{"formula": "KTl2ReBr8", "sg": "P2/m", "xc": "DFT-HSE06", "calculated band gap in one spin channel [eV]": 1.65}